First-principles data

[r2SCAN+rVV10] GaAl3Sb4 (space group P-43m), (100) surface, ending in half a plane of GaAl over 2 Sb: surface formation energy = 1.0 J m-2